First-principles data

Calculations on TiP2S7 (space group C2) with the Bethe-Salpeter equation (on r2SCAN's bands) yield a S1 exciton binding energy (BSE) of 0.454 eV, an E(first bright exciton) − E(S1) of 0.000 meV, a total oscillator strength of the first bright excitonic transition of 0.16 per nm³, a polarization-maximized oscillator strength of the lowest bright excitonic transition of 0.5 per nm³ and a ΔEST of 71.6 meV.

With the Bethe-Salpeter equation (on r2SCAN's bands), we obtain for cadmium(II) hydroxide (space group Cmc21) a S1 exciton binding energy (BSE) of 0.410 eV and a ΔEST of 41.1 meV.

Calculations on danburite (CaSi2B2O8) (gap: G0W0) with the Bethe-Salpeter equation (on r2SCAN's bands) yield a S1 exciton binding energy (BSE) of 0.968 eV, an energy of the first non-dark singlet exciton relative to the lowest singlet of 151 meV and a ΔEST of 150.5 meV.

With the Bethe-Salpeter equation (on r2SCAN's bands), we obtain for TlBiF4 (space group C2/m) a S1 exciton binding energy (BSE) of 0.750 eV and a ΔEST of 494.3 meV.

Calculations on Sb2O2(SO4) (space group C2/c) with the Bethe-Salpeter equation (on r2SCAN's bands) yield a S1 exciton binding energy (BSE) of 0.903 eV, an E(first bright exciton) − E(S1) of 184 meV, an energy of the first non-dark singlet exciton relative to the lowest singlet of 184 meV, a total oscillator strength of the first bright excitonic transition of 3.76 per nm³, a polarization-maximized oscillator strength of the lowest bright excitonic transition of 11.3 per nm³ and a ΔEST of 612.0 meV.

With the Bethe-Salpeter equation (on r2SCAN's bands), we obtain for CuNbO2F2 (space group Cmcm) a S1 exciton binding energy (BSE) of 0.422 eV, an E(first bright exciton) − E(S1) of 0.000 meV, a total oscillator strength of the first bright excitonic transition of 0.72 per nm³, a polarization-maximized oscillator strength of the lowest bright excitonic transition of 2.2 per nm³ and a ΔEST of 25.0 meV.

Calculations on Ba2SrCl6 (space group P-62m) (gap: HSE06) with the Bethe-Salpeter equation (on r2SCAN's bands) yield a S1 exciton binding energy (BSE) of 0.618 eV and a ΔEST of 30.5 meV.

Calculations on Cs2RbBr3 (space group P4/mmm) with the Bethe-Salpeter equation (on r2SCAN's bands) yield a S1 exciton binding energy (BSE) of 0.637 eV and a ΔEST of 173.7 meV.